BaLaGaO4 (P212121) / r²SCAN / electron Frohlich coupling: 2.78 / electron polaron binding: 152 meV / electron polaron mass: 1.2 m_e / mean longitudinal polar phonon: 53 meV
IrRu₃ (P6₃/mmc) / r²SCAN / theoretical band gap: 0.00 eV
ordered Sr₀.₅Ca₀.₅Ag₅ (Pmmm) / r²SCAN / electrons per atom (filled shells, Ag 4d): 9.9 / band centre from the Fermi level (filled shells, Ag 4d): -4.91 eV
Ca₂Cu₂US₅ (C2/m) / r²SCAN / electron effective mass: 3.70 m_e
C₄H₃N₅O₃ (P2₁/c) / r2SCAN+rVV10 shifted to the HSE06 gap / refractive index at 589 nm (at 41° from c): 1.70 / refractive index at 589 nm (along b): 2.14 / refractive index at 589 nm (at 13° from a): 2.75
PdTe₅ (P2/m) / PET-OMAD-S (machine-learned potential) / lowest optical phonon at the zone centre (negative if imaginary): 61.19 cm⁻¹
CuIr₂O₆ (P4₂/mnm) / r2SCAN+U / plasma frequency: 1.42 eV / rms Fermi velocity: 1.61 ×10⁵ m/s / resistivity times mean free path: 44.8 ×10⁻¹⁶ Ω m² / lowest plasma frequency: 0.91 eV / highest plasma frequency: 1.62 eV / resistivity times mean free path along best axis: 35.8 ×10⁻¹⁶ Ω m²
Pd₅Co₂Sn (I4/mmm) / HSE / volume: 15.1 Å³/atom